DFT results

BaAu2SiSe4 [I222] by r²SCAN -> volume of the unit cell (16 atoms) 445.5 Å³
N [P42/mnm] by r²SCAN+D3(BJ) (remark: doubtful) -> cell volume 76.23 Å³, number of atoms in the cell 4
Ag2 Al1 F5 [Immm] by PET-MAD-S 1.6 (machine-learned potential) -> volume of the conventional unit cell 206.4 Å³, number of atoms in the cell 16, volume per atom 12.90 Å³
Li3Sb [Immm] by MACE-MPA-0 (machine-learned potential) -> conventional cell volume 141.1 Å³, number of atoms in the cell 8